First-principles data

We ran DFT-r2SCAN on Y2Ir3CuAl4 (P-4m2) and found that its Drude plasma frequency is 4.40 eV, its RMS Fermi velocity is 4.76 ×10⁵ m/s, its λ × ρ$_{0}$ is 12.7 ×10⁻¹⁶ Ω m², its minimum plasma frequency is 3.15 eV, its maximum plasma frequency is 4.91 eV and its ρ × λ (best axis) is 10.3 ×10⁻¹⁶ Ω m². We ran DFT-r2SCAN on FePd$_{4}$Cu$_{3}$ (C2/m, #12) and found that its Drude plasma frequency is 5.75 eV, its RMS Fermi velocity is 6.23 ×10⁵ m/s, its λ × ρ$_{0}$ is 10.6 ×10⁻¹⁶ Ω m², its minimum plasma frequency is 5.16 eV, its maximum plasma frequency is 6.54 eV and its ρ × λ (best axis) is 7.23 ×10⁻¹⁶ Ω m².